With DFT-r2SCAN, we obtain for GdNpRu2 [P4/mmm] an unscreened Drude plasma energy of 4.76 eV, a minimum unscreened plasma energy over polarizations of 4.30 eV, a lowest plasmon energy of 12.10 eV, a −Re(ε)/Im(ε) at a wavelength of 633 nm of 0.14, an αs (opaque sample) of 39 % and a visible light transmittance of a 10 nm film of 21 %.
With DFT-r2SCAN, we obtain for barium zinc silicide (Ba2Zn3Si) [Fmmm] an unscreened Drude plasma energy of 2.41 eV, a minimum unscreened plasma energy over polarizations of 1.79 eV, a lowest plasmon energy of 9.89 eV, a −Re(ε)/Im(ε) at a wavelength of 633 nm of 0.42, an αs (opaque sample) of 47 % and a visible light transmittance of a 10 nm film of 46 %.
Calculations on Sn6As2TeS3 [C2/m] with r²SCAN+rVV10 yield an unscreened Drude plasma energy of 3.23 eV, a minimum unscreened plasma energy over polarizations of 2.64 eV, a lowest plasmon energy of 16.11 eV, an αs (opaque sample) of 44 %, a visible light transmittance of a 10 nm film of 16 % and a hyperbolic bandwidth of 0.00 eV.
Calculations on intermetallic Th3Pt4 [R-3] with DFT-r2SCAN yield an unscreened Drude plasma energy of 2.80 eV, a minimum unscreened plasma energy over polarizations of 2.38 eV, a lowest plasmon energy of 13.56 eV, a −Re(ε)/Im(ε) at a wavelength of 633 nm of 0.04, an αs (opaque sample) of 43 % and a visible light transmittance of a 10 nm film of 30 %.
With DFT-r2SCAN, we obtain for Sc6RhSn2 [P-62m] an unscreened Drude plasma energy of 2.80 eV, a minimum unscreened plasma energy over polarizations of 1.50 eV, a lowest plasmon energy of 13.99 eV, an αs (opaque sample) of 49 %, a visible light transmittance of a 10 nm film of 33 % and a hyperbolic bandwidth of 0.00 eV.
Calculations on Zr6PdZn [Pm-3] with DFT-r2SCAN yield an unscreened Drude plasma energy of 3.83 eV, a lowest plasmon energy of 15.56 eV, a −Re(ε)/Im(ε) at a wavelength of 633 nm of 0.60, an αs (opaque sample) of 33 %, a visible light transmittance of a 10 nm film of 20 % and an absorptive part ε2 of the interband dielectric function averaged from 800 to 2500 nm of 49.
Calculations on intermetallic MnAuZn4 [P6/mmm] with DFT-r2SCAN yield an unscreened Drude plasma energy of 5.62 eV, a minimum unscreened plasma energy over polarizations of 5.01 eV, a lowest plasmon energy of 13.73 eV, a −Re(ε)/Im(ε) at a wavelength of 633 nm of 0.16, an αs (opaque sample) of 32 % and a visible light transmittance of a 10 nm film of 17 %.
Calculations on intermetallic CaMgIr4 [F-43m] with DFT-r2SCAN yield an unscreened Drude plasma energy of 3.99 eV, a −Re(ε)/Im(ε) at a wavelength of 633 nm of 0.38, an αs (opaque sample) of 32 %, a visible light transmittance of a 10 nm film of 12 % and an absorptive part ε2 of the interband dielectric function averaged from 800 to 2500 nm of 49.
With r²SCAN+rVV10, we obtain for niobium sulfide (NbS2) [R-3m] an unscreened Drude plasma energy of 4.36 eV, a minimum unscreened plasma energy over polarizations of 1.36 eV, a lowest plasmon energy of 21.32 eV, a −Re(ε)/Im(ε) at a wavelength of 633 nm of 0.12 and an αs (opaque sample) of 57 %.
Calculations on Sc3Rh3Ge2Si [P-62m] with DFT-r2SCAN yield an unscreened Drude plasma energy of 4.22 eV, a minimum unscreened plasma energy over polarizations of 1.57 eV, a lowest plasmon energy of 7.66 eV, an αs (opaque sample) of 44 %, a visible light transmittance of a 10 nm film of 32 % and a hyperbolic bandwidth of 0.62 eV.
Calculations on intermetallic Yb4Ni6Al23 [C2/m] with DFT-r2SCAN yield an unscreened Drude plasma energy of 3.04 eV, a minimum unscreened plasma energy over polarizations of 1.82 eV, a lowest plasmon energy of 15.93 eV, a −Re(ε)/Im(ε) at a wavelength of 633 nm of 0.03, an αs (opaque sample) of 39 % and a visible light transmittance of a 10 nm film of 18 %.
Calculations on Sr3Mn2ScO9 [P-3m1] with r²SCAN+U yield an unscreened Drude plasma energy of 1.68 eV, a minimum unscreened plasma energy over polarizations of 1.46 eV, a lowest plasmon energy of 0.94 eV, an extent of the optically clear region above the plasmon energy of 1.34 eV, an αs (opaque sample) of 80 % and a visible light transmittance of a 10 nm film of 81 %.
Calculations on lanthanum rhodium germanide (La2Rh4Ge3) [Cmce] with DFT-r2SCAN yield an unscreened Drude plasma energy of 2.55 eV, a minimum unscreened plasma energy over polarizations of 2.11 eV, a lowest plasmon energy of 14.25 eV, an αs (opaque sample) of 45 %, a visible light transmittance of a 10 nm film of 22 % and a hyperbolic bandwidth of 0.00 eV.
Calculations on intermetallic Y3Sc2Zn3 [Immm] with DFT-r2SCAN yield an unscreened Drude plasma energy of 2.86 eV, a minimum unscreened plasma energy over polarizations of 2.22 eV, a lowest plasmon energy of 13.00 eV, an αs (opaque sample) of 47 %, a visible light transmittance of a 10 nm film of 28 % and a hyperbolic bandwidth of 0.00 eV.
With DFT-r2SCAN, we obtain for intermetallic ErMnNi4 [F-43m] an unscreened Drude plasma energy of 3.64 eV, a lowest plasmon energy of 9.84 eV, a −Re(ε)/Im(ε) at a wavelength of 633 nm of 0.55, an αs (opaque sample) of 35 %, a visible light transmittance of a 10 nm film of 24 % and an absorptive part ε2 of the interband dielectric function averaged from 800 to 2500 nm of 52.
Calculations on intermetallic Sc2Ni6Al [P-3m1] with DFT-r2SCAN yield an unscreened Drude plasma energy of 3.70 eV, a minimum unscreened plasma energy over polarizations of 3.11 eV, a lowest plasmon energy of 11.76 eV, a −Re(ε)/Im(ε) at a wavelength of 633 nm of 0.30, an αs (opaque sample) of 37 % and a visible light transmittance of a 10 nm film of 21 %.
With DFT-r2SCAN, we obtain for strontium yttrium nickel phosphide (SrYNi2P2) [P-3m1] an unscreened Drude plasma energy of 3.73 eV, a minimum unscreened plasma energy over polarizations of 0.78 eV, an αs (opaque sample) of 50 %, a visible light transmittance of a 10 nm film of 43 % and an absorptive part ε2 of the interband dielectric function averaged from 800 to 2500 nm of 21.
With r²SCAN+rVV10, we obtain for intermetallic Ca3Bi4 [Cmcm] an unscreened Drude plasma energy of 2.03 eV, a minimum unscreened plasma energy over polarizations of 1.45 eV, a lowest plasmon energy of 13.02 eV, an αs (opaque sample) of 49 %, a visible light transmittance of a 10 nm film of 26 % and a hyperbolic bandwidth of 0.28 eV.